Calculated properties

formula, symmetry, functional, result
Y4Ag2InGa, R-3m, r2SCAN, "cell volume (hexagonal axes, 24 atoms) 585.2 Å³; volume per atom 24.38 Å³"
SrCa2FeH8, P-3m1, r2SCAN, cell volume 137.5 Å³; number of formula units Z 1
K2NaH2IO6·4H2O, P-1, r2SCAN, cell volume 492.0 Å³; number of atoms in the cell 48
In2Sc4AlN7, Imm2, MACE-MPA-0 (machine-learned potential), cell volume (Z = 2) 321.8 Å³; volume per atom 11.49 Å³
HfNiGe, F-43m, MACE-MPA-0 (machine-learned potential), cell volume (12 atoms) 200.9 Å³
Cs6KAgO2, P-6m2, r2SCAN, cell volume 532.8 Å³; number of formula units Z 1
L21 CrCo2Al, -, HSE06, cell volume (16 atoms) 183.6 Å³; volume per atom 11.48 Å³
Zr9S2, P21/c, r2SCAN, cell volume 453.9 Å³; number of atoms in the cell 22
GePb2SiC3Sn, P1, HSEsol, cell volume 139.4 Å³; number of formula units Z 1; volume per atom 17.43 Å³
Mg2HgZn3O6, P3m1, HSEsol, cell volume 147.7 Å³; number of formula units Z 1; volume per atom 12.31 Å³
CuMn3Cr8S16, R3m, r2SCAN, "cell volume (hexagonal axes, Z = 3) 1525 Å³"
BaGa3Sn, I4mm, r2SCAN, cell volume 249.1 Å³; number of formula units Z 2
Ni8Al, I4/mmm, PET-OMat-S (machine-learned potential), cell volume (Z = 2) 197.2 Å³; volume per atom 10.95 Å³
AgF4, Fdd2, r2SCAN, cell volume (40 atoms) 536.0 Å³; volume per atom 13.40 Å³
Zr4GaB, P4/mcc, PET-OMat-S (machine-learned potential), cell volume (12 atoms) 221.7 Å³; volume per atom 18.47 Å³
Ta6WFe, I4/mmm, r2SCAN, cell volume 270.1 Å³; number of atoms in the cell 16; volume per atom 16.88 Å³